Computed values

Within HSE06, LiNdS2 (C2/m) (remark: 4f levels left out) is found to have a calculated band gap of 1.8 eV.

Ca in a 10 nm thick Ga19In17N36 layer was studied in VASP (PBE+U), where its transition level referenced to the VBM equals 0.4879 eV, its capture barrier for electrons equals 0.359 eV, its log10 of the SRH recombination lifetime equals -5.28 s and its η_IQE at 1000 A cm⁻² equals 45.9 %.

rhombohedral K2 Mg1 O6 Se2 (R-3m) was studied in r2SCAN, where its cell volume per atom equals 15 Å3/atom.

tetragonal La1 O1 P1 Ru1 (P4/nmm) was studied in PBEsol, fully quasi-harmonic, where its direction-averaged CLTE (PBEsol, full QHA, T = 300 K) equals 7.3 10⁻⁶/K.

cubic Cs3 I1 O1 (Pm-3m) was studied in r2SCAN, where its ρ equals 4.45 g/cm^3 and its E_coh equals 2.61 eV/atom.

Within r²SCAN+rVV10, ZrTe4 (P4/mcc) is found to have a ρ of 6.34 g/cm^3, a formation energy with respect to competing phases of 19 meV/atom, an E_coh of 3.86 eV/atom and an electronic density of states at the Fermi level N(E_F) of 0.23 per eV per atom.

monoclinic Ca(SCN)2 (calcium thiocyanate) (C2/c) was studied in r²SCAN+rVV10, where its ρ equals 2.20 g/cm^3, its formation energy with respect to competing phases equals 188 meV/atom and its E_coh equals 5.30 eV/atom.

NaBC4O8 (I-42m) was studied in G0W0 with the Bethe-Salpeter equation (from r²SCAN), where its energy of the lowest-lying direct excitonic state at the G₀W₀+BSE level equals 4.49 eV and its calculated electron–hole binding energy counted in the optical gap E_opt equals 3.27 eV.

Within r2SCAN, Heusler MgNi2In is found to have a line resistivity at 8 nm linewidth and 300 K (square cross-section, r2SCAN) of 16.4 uOhm cm.

orthorhombic Be3 Mn1 N3 (Cmcm) was studied in r2SCAN, where its magnetization M equals 0.0 μ_B/atom.

trigonal Al1 In2 N3 (P3m1) was studied in PBEsol, where its ρ equals 6.003 g/cm^3, its mean NN distance equals 2.017 Å, its unit-cell edge length a equals 3.377 Å, its lattice constant c equals 8.366 Å and its average distance from the In site to its 4 nearest neighbors equals 2.128 Å.

cubic Al1 Lu1 Ni2 (Fm-3m) was studied in PBEsol, where its magnetization M equals 0.0 μ_B/atom.

Within optB86b-vdW, monoclinic Au1 I1 Te1 (P2_1/c) is found to have a ρ of 7.46 g/cm^3 and a formation energy with respect to competing phases of 42 meV/atom.

As measured, Si (Fd-3m) has a smallest direct gap of 3.3 eV (298 K). Within WC, hexagonal diamond Si (P63/mmc) is found to have a calculated E_g^dir of 0.942 eV.

In the lab, Ni (Fm-3m) shows a density of 8.8 g/cm³ (fcc, 298 K) and a cohesive energy of 4.44 eV per atom (extrapolated to 0 K). Within r2SCAN, cubic Ni (nickel) (Fm-3m) is found to have a ρ of 9.26 g/cm^3, an E_coh of 4.65 eV/atom and an electronic density of states at the Fermi level N(E_F) of 1.179 per eV per atom.

Within r2SCAN, rhombohedral Ir1 Sr1 Zn2 (R-3m) is found to have a shear elastic modulus of 23 GPa and a modulus of elasticity in tension of 62 GPa.